Formula; Space group; Functional; Remark; Result
LiLa₂NbO₆; P2₁/c; r2SCAN; -; "unit cell volume 258.0 Å³; number of formula units Z 2"
NbB₃; C2/c; r2SCAN+rVV10; -; "volume of the unit cell 275.8 Å³; number of atoms in the cell 32; volume per atom 8.620 Å³"
LiGdBr; P-3m1; r2SCAN+rVV10; -; unit cell volume (Z = 2) 168.1 Å³
Cu₆SeS₅; P3m1; PET-MAD-S 1.6 (machine-learned potential); -; conventional cell volume (Z = 1) 207.1 Å³
Ba₂PbHfO₆; Fm3̄m; PW91; -; "cell volume V 629.1 Å³; number of atoms in the cell 40; volume per atom 15.73 Å³"
delta-TaN; -; PBEsol; -; "unit-cell volume 83.84 Å³; number of formula units Z 4"
Ga₂PSb; R3m; LDA; -; unit cell volume (hexagonal axes, 12 atoms) 287.7 Å³
Au₄Sn₃GeAs₄; P1; r2SCAN; -; unit cell volume (12 atoms) 291.9 Å³
AgAuICl; Cm; PBEsol; -; "unit-cell volume 262.3 Å³; number of formula units Z 2"
NaLiTa₂O₆; R3; PBE; -; unit-cell volume (hexagonal axes, 30 atoms) 350.6 Å³
HfAlN; P31m; PBE; -; "cell volume V (9 atoms) 120.9 Å³; volume per atom 13.43 Å³"
Ba₃SrSn₂O₆; P3̄m1; r2SCAN; -; "volume of the conventional unit cell 240.6 Å³; number of formula units Z 1; volume per atom 20.05 Å³"
LiCaAlN2; P21/c; r2SCAN; -; unit cell volume (Z = 4) 227.6 Å³
Cs₃MnF₇; P4/mbm; r2SCAN; -; unit cell volume (Z = 2) 433.0 Å³
Ir4Mg2CdSi; Fmm2; MACE-MPA-0 (machine-learned potential); doubtful: it relaxed to a cell whose proportions differ from the given one's by over 8%; "unit cell volume 476.4 Å³; number of atoms in the cell 32; volume per atom 14.89 Å³"
RbThSe₂F; P2₁/m; r2SCAN+rVV10; -; volume of the unit cell (Z = 2) 306.4 Å³
MgCd₃Se₂Te₂; P3m1; MS0; -; "unit cell volume 253.1 Å³; number of formula units Z 1"
V₆AlSn; R3̄; r2SCAN; -; "unit cell volume (hexagonal axes, 24 atoms) 344.6 Å³; volume per atom 14.36 Å³"
HfNF; R3̄m; HSE06; -; "unit cell volume (hexagonal axes) 208.2 Å³; number of formula units Z 6; volume per atom 11.56 Å³"
RbLiMoO₄; P6₃; HSE06; -; "unit cell volume 258.4 Å³; number of atoms in the cell 14"
Rb₂NaCe₃S₆; C2/m; r2SCAN; -; "volume of the unit cell 692.0 Å³; number of atoms in the cell 24"
HfZr₂C₂N; P3m1; PBEsol; -; "unit cell volume 73.78 Å³; number of atoms in the cell 6; volume per atom 12.30 Å³"
TlPb; R3̄m; PET-OMat-S (machine-learned potential); -; "unit cell volume (hexagonal axes, 6 atoms) 189.3 Å³; volume per atom 31.55 Å³"
AlH₂F; P4/mmm; SevenNet-0 (machine-learned potential); -; "conventional cell volume 44.15 Å³; number of atoms in the cell 4"
K2MgSiS4; I-42m; HSEsol; -; "cell volume V 364.3 Å³; number of atoms in the cell 16"
LaCN2F; Cmcm; HSE06; -; "unit-cell volume 265.1 Å³; number of formula units Z 4; volume per atom 13.26 Å³"
YInScAlN₄; Cm; SevenNet-0 (machine-learned potential); -; "cell volume 237.6 Å³; number of formula units Z 2"
LaNiIrGa2; P4/nmm; r2SCAN; -; "cell volume 182.5 Å³; number of formula units Z 2"
Ba2WO5; Pnma; PET-MAD-S 1.6 (machine-learned potential); -; "unit cell volume 490.2 Å³; number of atoms in the cell 32"
BaRbFe₄As₄; Cmmm; SevenNet-l3i5 (machine-learned potential); -; "cell volume V 405.9 Å³; number of formula units Z 2"
CaZnIn; P6₃/mmc; r2SCAN; -; "volume of the conventional unit cell (6 atoms) 142.9 Å³; volume per atom 23.81 Å³"
AgZn2GaTe4; Pm; HSE06; -; "unit cell volume 242.3 Å³; number of atoms in the cell 8; volume per atom 30.29 Å³"